Computed values

Task: estimate the a dielectric-dependent hybrid + spin-orbit coupling result for BaTiO3/KTa0.75Sb0.25O3 grown on BaTiO3(001).
Answer: valence band discontinuity ΔEv (positive if higher in BaTiO3) 0.522 eV, calculated Eg(BaTiO3) 3.187 eV and calculated Eg(KTa0.75Sb0.25O3) 4.095 eV

Q: What does a dielectric-dependent hybrid + spin-orbit coupling give for PbHf0.25Sn0.75O3/BaSn0.5Ge0.5O3 grown on BaSnO3(001)?
A: The valence band discontinuity ΔEv (positive if higher in PbHf0.25Sn0.75O3) is 0.573 eV, the calculated Eg(PbHf0.25Sn0.75O3) is 3.43 eV and the calculated Eg(BaSn0.5Ge0.5O3) is 1.52 eV.

Task: estimate the a dielectric-dependent hybrid + spin-orbit coupling result for K0.5Ag0.5Ta0.5Nb0.5O3/KNbO3 grown on KNbO3(001).
Answer: valence band discontinuity ΔEv (positive if higher in K0.5Ag0.5Ta0.5Nb0.5O3) 0.159 eV, calculated Eg(K0.5Ag0.5Ta0.5Nb0.5O3) 3.100 eV and calculated Eg(KNbO3) 2.889 eV

Task: estimate the HSE06 + spin-orbit coupling result for Al0.0625Ga0.9375N/Al0.6875Ga0.3125N grown on GaN(10−10) (remark: this method failed a lab check: barrier for holes).
Answer: valence band discontinuity ΔEv (positive if higher in Al0.0625Ga0.9375N) 0.326 eV

Task: estimate the a dielectric-dependent hybrid + spin-orbit coupling result for β-Al0.75In0.5Ga0.75O3/β-Al1.25In0.5Ga0.25O3 grown on β-Al0.5Ga1.5O3(010) (remark: this method failed a lab check: barrier for holes).
Answer: valence band discontinuity ΔEv (positive if higher in β-Al0.75In0.5Ga0.75O3) 0.231 eV

Q: What does HSE06 + spin-orbit coupling give for MgSe/In0.625Al0.375P grown on In0.3125Ga0.6875As(110)?
A: The valence band discontinuity ΔEv (positive if higher in MgSe) is -1.22 eV, the calculated Eg(MgSe) is 3.50 eV and the calculated Eg(In0.625Al0.375P) is 2.10 eV.

Task: estimate the a dielectric-dependent hybrid + spin-orbit coupling result for β-Al0.75In0.25GaO3/β-Al1.25Ga0.75O3 grown on β-Al0.75In0.25GaO3(010) (remark: this method failed a lab check: barrier for holes).
Answer: valence band discontinuity ΔEv (positive if higher in β-Al0.75In0.25GaO3) 0.0993 eV

Task: estimate the a dielectric-dependent hybrid + spin-orbit coupling result for SrSnO3/PbHfO3 on LaInO3(001).
Answer: valence band discontinuity ΔEv (positive if higher in SrSnO3) -1.371 eV, calculated Eg(SrSnO3) 3.935 eV and calculated Eg(PbHfO3) 3.333 eV

Task: estimate the a dielectric-dependent hybrid + spin-orbit coupling result for β-In0.25Ga1.75O3/β-Al0.5In0.5GaO3 on β-In0.25Ga1.75O3(010) (remark: this method failed a lab check: barrier for holes).
Answer: valence band discontinuity ΔEv (positive if higher in β-In0.25Ga1.75O3) -0.213 eV

Q: What does HSE06 + spin-orbit coupling give for Al0.6875Ga0.3125N/AlN grown on AlN(0001) (remark: this method failed a lab check: barrier for holes)?
A: The valence band discontinuity ΔEv (positive if higher in Al0.6875Ga0.3125N) is 0.279 eV.

Q: What does a dielectric-dependent hybrid + spin-orbit coupling give for PbTiO3/NaSbO3 on CaTiO3(001)?
A: The valence band discontinuity ΔEv (positive if higher in PbTiO3) is 2.42 eV, the calculated Eg(PbTiO3) is 2.17 eV and the calculated Eg(NaSbO3) is 3.94 eV.

Q: What does a dielectric-dependent hybrid + spin-orbit coupling give for β-Al0.5Ga1.5O3/β-Al1.5In0.5O3 grown on β-Ga2O3(001) (remark: this method failed a lab check: barrier for holes)?
A: The valence band discontinuity ΔEv (positive if higher in β-Al0.5Ga1.5O3) is 0.323 eV.